{"compound": "LuIrCoIn", "space_group": "F-43m", "method": "OFR2", "volume of the conventional unit cell (Z = 4) [Å³]": 263.4}
{"compound": "W2Ru2Cu3Ni", "space_group": "Fmmm", "method": "r²SCAN", "unit-cell volume [Å³]": 416.1, "number of atoms in the cell": 32}
{"compound": "BiZrO4", "space_group": "P-1", "method": "r²SCAN+D4", "unit cell volume [Å³]": 313.7, "number of atoms in the cell": 24}
{"compound": "V2WMn2", "space_group": "R-3m", "method": "r²SCAN+rVV10", "remark": "doubtful: a missing or small moment may come from starting with too little spin, or none", "volume of the unit cell (hexagonal axes, 15 atoms) [Å³]": 187.1, "volume per atom [Å³]": 12.48}
{"compound": "B3 aluminium arsenide", "method": "GGA-PBEsol", "unit cell volume (Z = 4) [Å³]": 183.2, "volume per atom [Å³]": 22.90}
{"compound": "K3CaHg2F9", "space_group": "P-3m1", "method": "r²SCAN", "cell volume V [Å³]": 271.6, "number of atoms in the cell": 15}
{"compound": "Cd2Zn4STeSe4", "space_group": "Cm", "method": "GGA-PBEsol", "cell volume (Z = 2) [Å³]": 591.7}
{"compound": "Cd2HgMgTe4", "space_group": "Pmm2", "method": "MACE-MPA-0 (machine-learned potential)", "cell volume V [Å³]": 291.0, "number of formula units Z": 1}
{"compound": "Fe2Rh4InGa", "space_group": "P4/mmm", "method": "SevenNet-l3i5 (machine-learned potential)", "unit cell volume (8 atoms) [Å³]": 117.2}
{"compound": "MgAl2GeN4", "space_group": "Pmn21", "method": "r²SCAN", "unit cell volume [Å³]": 176.6, "number of atoms in the cell": 16}
{"compound": "Tl3ClBr2", "space_group": "P-6m2", "method": "r²SCAN", "unit cell volume (6 atoms) [Å³]": 213.6, "volume per atom [Å³]": 35.60}
{"compound": "Cs2Cu5NiSe6", "space_group": "P-4m2", "method": "r²SCAN", "unit cell volume [Å³]": 316.8, "number of formula units Z": 1}
{"compound": "LuCuSi", "space_group": "P63/mmc", "method": "r²SCAN", "unit cell volume [Å³]": 104.6, "number of atoms in the cell": 6}
{"compound": "B2 TiRh", "space_group": "Pm-3m", "method": "r²SCAN+rVV10", "cell volume (2 atoms) [Å³]": 29.42}
{"compound": "ZnO", "space_group": "F-43m", "method": "PET-MAD-S 1.6 (machine-learned potential)", "volume of the conventional unit cell [Å³]": 94.34, "number of atoms in the cell": 8}
{"compound": "ScPdGa", "space_group": "P-6m2", "method": "SevenNet-l3i5 (machine-learned potential)", "volume of the unit cell (3 atoms) [Å³]": 53.18}